Computed values

| Compound | Symmetry | Theory | Result |
|---|---|---|---|
| ScTi3S6 | P-1 | DFT (r2SCAN) | elastic modulus c44 45.3 GPa; elastic modulus c55 44.0 GPa; elastic modulus c66 54.1 GPa; elastic modulus c14 4.0 GPa; elastic modulus c15 2.0 GPa; elastic modulus c16 0.0 GPa |
| Ti6GaAs2 | P-62m | DFT (r2SCAN) | elastic modulus c11 257 GPa; elastic modulus c12 99.2 GPa; elastic modulus c13 94.3 GPa; elastic modulus c33 190 GPa; elastic modulus c44 87.2 GPa |